r²SCAN+rVV10 gives a film of Sm$_2$O$_2$Te(101) [I4/mmm] on YPO$_4$(100) [I4$_1$/amd] an ideal work of separation (W$_{sep}$) of 0.74 J/m², a closest atomic contact across the interface of 2.19 Å and an interface dipole potential of -1.36 eV.
r²SCAN+U predicts that denningite-type CuMnTe$_4$O$_{10}$ (at T = 300 K) has a lattice contribution to the thermal conductivity along a within one grain of size 100 nm of 0.98 W/m·K, a κ$_L$ along b in a single 100 nm grain of 0.98 W/m·K and a κ$_L$ ∥ c (within one 100 nm grain) of 2.0 W/m·K.
rev-vdW-DF2 gives Mo4S6TeSe [P1] a formation energy from the elements of -0.88 eV/atom.
r²SCAN+rVV10 with HSE06 band edges predicts that SrBi$_2$O$_4$(100) [C2/m] on a LiAlSi(110) [F$\bar{4}$3m] substrate has a valence band offset ΔE$_v$ (positive if lower in LiAlSi) of -3.01 eV and a conduction band offset ΔE$_c$ (positive if lower in LiAlSi) of 0.06 eV.
r²SCAN+U gives monoclinic Ag$_2$FeSbO$_6$ [P2$_1$/c] a Sb 5p electron count per atom (filled states) of 1.0, a Sb 5p-band center vs. VBM (occupied states) of -5.25 eV, an O 2p electron count per atom (filled states) of 5.1 and an O 2p-band center vs. VBM (occupied states) of -3.10 eV.
HSE06 hybrid DFT gives trigonal PbRhPuO$_6$ [P$\bar{3}$1c] a calculated E$_g$^dir of 1.68 eV.
HSE06 hybrid DFT gives V5W(PO4)6 [P1] a calculated E$_g$^dir of 1.63 eV.
r²SCAN with HSE06 band edges predicts that a Ti interstitial in orthorhombic TiSn$_3$O$_8$ [Immm] (growth conditions most conducive to defect formation) (remark: further charges may be stable) has an E$_f$(q = +4, E$_F$ = E$_{VBM}$) of -7.05 eV and an E$_f$(q = +3, E$_F$ = E$_{VBM}$) of -4.74 eV.
Experiment gives Fe3Al (Fm-3m) an ordered moment of 2.14 μB (for Fe, Fe I site). revPBE gives D03-ordered Fe$_3$Al a local spin moment on Fe of 2.44 Bohr magnetons.
HSE06 hybrid DFT predicts that N substituting for O in rhombohedral RbYO$_2$ [R$\bar{3}$m] has a (2+/1+) defect level above the top of the valence band of 1.01 eV, a (2+/1+) defect level below the bottom of the conduction band of 4.15 eV, a (1+/0) defect level above the top of the valence band of 1.40 eV and a (1+/0) defect level below the bottom of the conduction band of 3.76 eV.
r2SCAN meta-GGA predicts that tetragonal Fe$_3$Ni [P4/mmm] has a near-E$_F$ spin polarization of -55.96 %, a shear modulus (VRH average) of 82.19 GPa, a polycrystalline Young's modulus (Hill) of 215.6 GPa, a largest atomic spin magnetic moment of 2.960 Bohr magnetons, a relative total energy (R$\bar{3}$m phase taken as zero) of 6.30 meV/atom and an isotropic Poisson ratio (VRH) of 0.312.
HSE06 hybrid DFT gives Rb2ZnGeS4 [Fddd] a calculated band gap of 4.03 eV.